DFT results

Rb2SrIn (space group P4/mmm) was studied in PET-OMat-S (machine-learned potential), where its unit cell volume equals 225.4 Å³, its number of atoms in the cell equals 4 and its volume per atom equals 56.35 Å³.
Within r2SCAN meta-GGA, Sc2Cu2In (space group P4/mbm) is found to have a cell volume of 179.0 Å³ and a number of formula units Z of 2.
CsSrCu2Cl6 (space group P-1) was studied in r2SCAN+U+rVV10, where its volume of the unit cell (Z = 2) equals 534.8 Å³.
In4PAs3 (space group Pmm2) was studied in GFN1-xTB (tight binding), where its unit cell volume equals 221.3 Å³, its number of atoms in the cell equals 8 and its volume per atom equals 27.67 Å³.
Within DFT (PBE), A15 Ti3Ir is found to have a volume of the conventional unit cell of 126.2 Å³ and a number of formula units Z of 2.
Within r2SCAN meta-GGA, CaLaTi2O6 (space group R32) is found to have a volume of the unit cell (hexagonal axes) of 353.4 Å³, a number of formula units Z of 3 and a volume per atom of 11.78 Å³.
Within HSE06 hybrid DFT, Y3AlO6 (space group R-3) is found to have a unit cell volume (hexagonal axes, 60 atoms) of 778.8 Å³.
Within r2SCAN+D3(BJ), Rh2PdGa (space group I4/mmm) is found to have a cell volume V of 110.8 Å³ and a number of formula units Z of 2.
Within r2SCAN meta-GGA, La3Co3Ag (space group P63/m) is found to have a volume of the conventional unit cell of 331.5 Å³, a number of atoms in the cell of 14 and a volume per atom of 23.68 Å³.
MgCu5S3Te3 (space group P3m1) was studied in DFT (PBEsol), where its cell volume V (12 atoms) equals 251.2 Å³.
Within PET-OMAD-S (machine-learned potential), Ti2MoIr (space group Fm-3m) is found to have a volume of the conventional unit cell (Z = 4) of 235.6 Å³.
Cr4Zn2CAs (space group P-3m1) was studied in r2SCAN meta-GGA (remark: doubtful), where its cell volume V equals 109.3 Å³, its number of atoms in the cell equals 8 and its volume per atom equals 13.66 Å³.
Within rigid-ion Morse (force field), Ba2SnO4 (space group P21/m) is found to have a unit cell volume of 286.7 Å³ and a number of atoms in the cell of 14.
RuS2 (space group P42/mnm) was studied in PET-MAD-S 1.6 (machine-learned potential), where its unit cell volume (Z = 2) equals 104.5 Å³.
Within r2SCAN+SOC, Ti3CuAl2 (space group P3m1) is found to have a unit-cell volume (Z = 1) of 95.51 Å³.
InBNSb (space group P3m1) was studied in r2SCAN meta-GGA, where its unit cell volume equals 138.8 Å³ and its number of atoms in the cell equals 8.
Within r2SCAN meta-GGA, Fe8CoRuRh6 (space group Pm-3m) is found to have a volume of the conventional unit cell (Z = 1) of 211.4 Å³ and a volume per atom of 13.21 Å³.
NbCuSi2 (space group P4/nmm) was studied in r2SCAN meta-GGA, where its unit cell volume equals 111.6 Å³ and its number of formula units Z equals 2.
Pb4Se5S3 (space group Cm) was studied in DFT-LDA, where its cell volume equals 615.7 Å³ and its number of formula units Z equals 2.
Within DFT (PBEsol), GeTi3O8 (space group C222) is found to have a conventional cell volume of 268.8 Å³, a number of atoms in the cell of 24 and a volume per atom of 11.20 Å³.
AlB6N4P3 (space group Cm) was studied in GFN1-xTB (tight binding), where its conventional cell volume (Z = 2) equals 264.6 Å³.
MnCo4P (space group P4/nmm) was studied in r2SCAN meta-GGA, where its unit cell volume (12 atoms) equals 131.2 Å³.
Within r2SCAN meta-GGA, RuW3Ni2Co2Al8 (space group Fmmm) is found to have a cell volume of 839.8 Å³ and a number of formula units Z of 4.
Na2MgSnSe4 (space group I-4) was studied in r2SCAN meta-GGA, where its unit cell volume equals 471.0 Å³ and its number of formula units Z equals 2.